First-principles data

## Cs3CePm3S8 (space group R-3m)
r2SCAN+rVV10 shifted to the HSE06 gap results
remark: 4f levels left out
computed excess of the optical onset over the energy gap: 0.17 eV
E_onset (direct absorption, α = 10/μm): 3.02 eV
direct absorption coefficient at 589 nm: 0.00 per μm
maximum theoretical PV efficiency for a 0.5-micrometer-thick absorber (direct absorption only): 9.5 %

## Ba₅CaTe₆ (space group C2/m)
r2SCAN+rVV10 shifted to the HSE06 gap results
computed excess of the optical onset over the energy gap: 0.44 eV
E_onset (direct absorption, α = 10/μm): 2.92 eV
direct absorption coefficient at 589 nm: 0.00 per μm
maximum theoretical PV efficiency for a 0.5-micrometer-thick absorber (direct absorption only): 7.0 %

## AuI₇Pb₂ (space group P1̄)
r2SCAN+rVV10 shifted to the HSE06 gap results
computed excess of the optical onset over the energy gap: 0.11 eV
E_onset (direct absorption, α = 10/μm): 1.58 eV
direct absorption coefficient at 589 nm: 16 per μm
maximum theoretical PV efficiency for a 0.5-micrometer-thick absorber (direct absorption only): 28.9 %

## Br₅NaTc (space group C2/c)
r2SCAN+rVV10 shifted to the HSE06 gap results
computed excess of the optical onset over the energy gap: 0.10 eV
E_onset (direct absorption, α = 10/μm): 2.04 eV
direct absorption coefficient at 589 nm: 11 per μm
maximum theoretical PV efficiency for a 0.5-micrometer-thick absorber (direct absorption only): 24.3 %

## Mg₂S₄Sn (space group P4₁22)
r2SCAN shifted to the HSE06 gap results
computed excess of the optical onset over the energy gap: 0.48 eV
E_onset (direct absorption, α = 10/μm): 3.25 eV
direct absorption coefficient at 589 nm: 0.00 per μm
maximum theoretical PV efficiency for a 0.5-micrometer-thick absorber (direct absorption only): 5.2 %

## C₁₄H₁₀N₂NiO₄S₄ (space group P1̄)
r2SCAN+rVV10 shifted to the HSE06 gap results
computed excess of the optical onset over the energy gap: 0.07 eV
maximum theoretical PV efficiency for a 0.5-micrometer-thick absorber (direct absorption only): 23.7 %

## Gd₂O₆Pu (space group Immm)
r2SCAN shifted to the HSE06 gap results
computed excess of the optical onset over the energy gap: 0.20 eV
E_onset (direct absorption, α = 10/μm): 2.22 eV
direct absorption coefficient at 589 nm: 3.0 per μm
maximum theoretical PV efficiency for a 0.5-micrometer-thick absorber (direct absorption only): 25.4 %

## BiNaSTe (space group R3m)
r2SCAN shifted to the HSE06 gap + spin-orbit coupling results
computed excess of the optical onset over the energy gap: 0.02 eV
E_onset (direct absorption, α = 10/μm): 1.55 eV
direct absorption coefficient at 589 nm: 25 per μm
maximum theoretical PV efficiency for a 0.5-micrometer-thick absorber (direct absorption only): 32.4 %

## BeBr₁₀Sc₆ (space group P1̄)
r2SCAN+rVV10 shifted to the HSE06 gap results
computed excess of the optical onset over the energy gap: 0.13 eV
E_onset (direct absorption, α = 10/μm): 0.62 eV
direct absorption coefficient at 589 nm: 21 per μm
maximum theoretical PV efficiency for a 0.5-micrometer-thick absorber (direct absorption only): 12.9 %

## Cs₂Pu₂S₆Zr (space group C2/m)
r2SCAN+rVV10 shifted to the HSE06 gap results
computed excess of the optical onset over the energy gap: 0.19 eV
E_onset (direct absorption, α = 10/μm): 2.86 eV
direct absorption coefficient at 589 nm: 0.00 per μm
maximum theoretical PV efficiency for a 0.5-micrometer-thick absorber (direct absorption only): 14.3 %

## AsGeKSe₃ (space group P2₁/m)
r2SCAN+rVV10 shifted to the HSE06 gap results
computed excess of the optical onset over the energy gap: 0.13 eV
direct absorption coefficient at 589 nm: 13 per μm
maximum theoretical PV efficiency for a 0.5-micrometer-thick absorber (direct absorption only): 28.5 %

## K2In2Sb2O (space group C2/m)
r2SCAN+rVV10 shifted to the HSE06 gap results
computed excess of the optical onset over the energy gap: 0.42 eV
E_onset (direct absorption, α = 10/μm): 2.18 eV
direct absorption coefficient at 589 nm: 6.9 per μm
maximum theoretical PV efficiency for a 0.5-micrometer-thick absorber (direct absorption only): 23.5 %

## Br₃IU (space group C2/m)
r2SCAN+rVV10 shifted to the HSE06 gap results
computed excess of the optical onset over the energy gap: 0.08 eV
E_onset (direct absorption, α = 10/μm): 3.65 eV
direct absorption coefficient at 589 nm: 0.00 per μm
maximum theoretical PV efficiency for a 0.5-micrometer-thick absorber (direct absorption only): 9.1 %

## Ac₂LiS₆Ta (space group R3̄)
r2SCAN shifted to the HSE06 gap results
computed excess of the optical onset over the energy gap: 0.20 eV
E_onset (direct absorption, α = 10/μm): 2.21 eV
direct absorption coefficient at 589 nm: 4.7 per μm
maximum theoretical PV efficiency for a 0.5-micrometer-thick absorber (direct absorption only): 22.4 %

## BiHgS₄Sb (space group C2/m)
r2SCAN+rVV10 shifted to the HSE06 gap results
computed excess of the optical onset over the energy gap: 0.57 eV
E_onset (direct absorption, α = 10/μm): 2.60 eV
direct absorption coefficient at 589 nm: 0.11 per μm
maximum theoretical PV efficiency for a 0.5-micrometer-thick absorber (direct absorption only): 13.0 %

## Br₃NP₂Sr₆ (space group C2/m)
r2SCAN+rVV10 shifted to the HSE06 gap results
computed excess of the optical onset over the energy gap: 0.17 eV
E_onset (direct absorption, α = 10/μm): 2.85 eV
direct absorption coefficient at 589 nm: 0.00 per μm
maximum theoretical PV efficiency for a 0.5-micrometer-thick absorber (direct absorption only): 11.6 %

## AcZnGeI (space group R-3m)
r2SCAN+rVV10 shifted to the HSE06 gap results
computed excess of the optical onset over the energy gap: 0.54 eV
E_onset (direct absorption, α = 10/μm): 1.95 eV
direct absorption coefficient at 589 nm: 28 per μm
maximum theoretical PV efficiency for a 0.5-micrometer-thick absorber (direct absorption only): 17.3 %

## NP₃Sr₆ (space group R3̄)
r2SCAN+rVV10 shifted to the HSE06 gap results
computed excess of the optical onset over the energy gap: 0.39 eV
E_onset (direct absorption, α = 10/μm): 2.50 eV
direct absorption coefficient at 589 nm: 1.3 per μm
maximum theoretical PV efficiency for a 0.5-micrometer-thick absorber (direct absorption only): 18.5 %

## AsIRa₂ (space group R3̄m)
r2SCAN+rVV10 shifted to the HSE06 gap results
computed excess of the optical onset over the energy gap: 0.02 eV
E_onset (direct absorption, α = 10/μm): 2.61 eV
direct absorption coefficient at 589 nm: 4.2 per μm
maximum theoretical PV efficiency for a 0.5-micrometer-thick absorber (direct absorption only): 24.8 %

## F₆Li₂Ru (space group P4₂/mnm)
r2SCAN shifted to the HSE06 gap results
computed excess of the optical onset over the energy gap: 0.89 eV
E_onset (direct absorption, α = 10/μm): 6.05 eV
direct absorption coefficient at 589 nm: 0.00 per μm
maximum theoretical PV efficiency for a 0.5-micrometer-thick absorber (direct absorption only): 0.3 %

## GdLi₄O₆Tc (space group C2)
r2SCAN shifted to the HSE06 gap results
computed excess of the optical onset over the energy gap: 0.04 eV
E_onset (direct absorption, α = 10/μm): 2.03 eV
maximum theoretical PV efficiency for a 0.5-micrometer-thick absorber (direct absorption only): 11.8 %

## Cs2PbSn2Se4 (space group C2/m)
r2SCAN+rVV10 shifted to the HSE06 gap results
computed excess of the optical onset over the energy gap: 0.14 eV
E_onset (direct absorption, α = 10/μm): 1.99 eV
maximum theoretical PV efficiency for a 0.5-micrometer-thick absorber (direct absorption only): 28.9 %

## Na2AgCeBr8 (space group P-1)
r2SCAN+rVV10 shifted to the HSE06 gap results
computed excess of the optical onset over the energy gap: 0.09 eV
E_onset (direct absorption, α = 10/μm): 2.18 eV
direct absorption coefficient at 589 nm: 5.6 per μm
maximum theoretical PV efficiency for a 0.5-micrometer-thick absorber (direct absorption only): 25.6 %

## Ga₂S₂Te (space group Cc)
r2SCAN+rVV10 shifted to the HSE06 gap results
computed excess of the optical onset over the energy gap: 0.08 eV
E_onset (direct absorption, α = 10/μm): 3.31 eV
direct absorption coefficient at 589 nm: 0.00 per μm
maximum theoretical PV efficiency for a 0.5-micrometer-thick absorber (direct absorption only): 7.1 %